[r2SCAN] BaCuO6Se2 [Pmn21, no. 31]: E above hull = 9 meV/atom, cohesive energy per atom = 4.24 eV per atom, volumetric mass density = 4.77 g/cm3
[r2SCAN with spin–orbit coupling] Sr2NH (strontium nitride hydride) [R-3m, no. 166], p-type conduction (remark: The holes are so heavy that they may hop rather than move in bands, which the calculation assumes): Seebeck coefficient α for a doping density of 1e+18/cm³ at 300 K = 875 μV/K, Seebeck coefficient α for a doping density of 1e+19/cm³ at 300 K = 677 μV/K, Seebeck coefficient α for a doping density of 1e+20/cm³ at 300 K = 478 μV/K, Seebeck coefficient α for a doping density of 1e+21/cm³ at 300 K = 280 μV/K
[r2SCAN] Nb3RhTi4 [Pmmm, no. 47]: AFM–PM transition temperature TN = 91 K, mean-field critical temperature = 127 K, magnon bandwidth = 155 meV
[PET-MAD-S 1.6 (machine-learned potential)] InN3Sc2 [Immm, no. 71], +0.8% biaxial strain in the (010) plane: E_strained − E_unstrained = 1.764 meV/atom, mean in-plane stress σ∥ (positive = tensile) = 2.882 GPa
[r2SCAN+U+rVV10] Br5CoTl3 [I4/mcm, no. 140]: highest spin moment in any atom-centred sphere = 2.59 Bohr magnetons
[HSE06+D3] spinel mercury chromium selenide (remark: D3 may have made this false): formation energy from the elements = -0.83 eV per atom
[r2SCAN] GaIn6Mg10 [P-31m, no. 162]: R(450 nm) = 80 %, R(550 nm) = 81 %, R(633 nm) = 83 %, R(650 nm) = 83 %
[r2SCAN] Ni2S4V [Imma, no. 74]: DOS at the Fermi level = 0.30 per eV per atom